Calculated properties

C3Ge3Sn4 (space group Imm2, no. 44) / PBEsol / unit cell volume (20 atoms): 404.6 Å³
Ca2LiNTe (space group P4/mmm, no. 123) / optB88-vdW / unit cell volume (Z = 1): 102.0 Å³
Bi2Zn2Mn3In4Te8 (space group C2) / r2SCAN+rVV10 / conventional cell volume (38 atoms): 1251 Å³
Al5As3P2 (space group Imm2, no. 44) / r2SCAN / unit cell volume: 437.4 Å³ / number of formula units Z: 2
Rb4AuHCl2 (space group P2/m) / r2SCAN / volume of the unit cell (8 atoms): 289.7 Å³
BaTl2 (space group Imma) / r2SCAN / volume of the unit cell (12 atoms): 412.0 Å³
SrCaSi4 (space group P2/c) / r2SCAN / unit-cell volume: 260.6 Å³ / number of formula units Z: 2
SnSi4C3Ge2 (space group P3m1) / PBEsol / unit cell volume (10 atoms): 144.5 Å³
CuInPtTi (space group F-43m, no. 216) / r2SCAN / volume of the unit cell (16 atoms): 253.0 Å³
BaS6Sn2Sr (space group Amm2, no. 38) / PBEsol / volume of the conventional unit cell: 463.6 Å³ / number of formula units Z: 2
LiGaS2 (space group I-42d) / r2SCAN+rVV10 / unit-cell volume: 315.2 Å³ / number of atoms in the cell: 16
GaHgIr2 (space group P42/mmc, no. 131) / r2SCAN / cell volume: 250.4 Å³ / number of formula units Z: 4
monoclinic LaO4Ta / SevenNet-0 (machine-learned potential) / volume of the conventional unit cell: 335.4 Å³ / number of formula units Z: 4
Co4NiPd5 (space group P2/m, no. 10) / EAM (force field) / volume of the conventional unit cell (Z = 1): 131.7 Å³ / volume per atom: 13.17 Å³
BeCdHgO3 (space group Imm2, no. 44) / PBEsol / unit cell volume (Z = 2): 149.4 Å³
LaOsTc3Th (space group C2/m, no. 12) / PBE / cell volume V: 468.2 Å³ / number of formula units Z: 4
Na3O8ScV2 (space group P-3, no. 147) / r2SCAN / unit cell volume (14 atoms): 184.7 Å³
C5Sn4W (space group P3m1, no. 156) / optB88-vdW / volume of the conventional unit cell (10 atoms): 161.6 Å³
GeHf2N4 (space group Fd-3m, no. 227) / r2SCAN / cell volume V: 680.4 Å³ / number of atoms in the cell: 56 / volume per atom: 12.15 Å³
AlCrMnMo (space group F-43m, no. 216) / SevenNet-0 (machine-learned potential) / volume of the conventional unit cell: 212.6 Å³ / number of atoms in the cell: 16 / volume per atom: 13.29 Å³
C14H17BrCl2N2S (space group P-1, no. 2) / r2SCAN+rVV10 / volume of the unit cell (Z = 2): 802.2 Å³
Fe6Ge2SiSn3 (space group Immm, no. 71) / r2SCAN / cell volume V (Z = 2): 313.6 Å³
CsF6LiZn (space group P312, no. 149) / PBEsol / unit cell volume: 146.0 Å³ / number of formula units Z: 1
In4PdPt (space group P4/mmm, no. 123) / r2SCAN / unit-cell volume (Z = 1): 131.6 Å³